Computed values

- tetragonal Ag2CuPTe4 [I-4]: HSEsol volume of the conventional unit cell 444.2 Å³, number of atoms in the cell 16, volume per atom 27.76 Å³
- Sr6BiFe(BO3)6 [R-3]: r2SCAN+U conventional cell volume (hexagonal axes, Z = 3) 1205 Å³
- orthorhombic Mo2Re [Fmmm]: DFT (PBEsol) cell volume (12 atoms) 181.1 Å³, volume per atom 15.09 Å³
- HfCoCuAl [F-43m]: r2SCAN meta-GGA volume of the unit cell (Z = 4) 228.8 Å³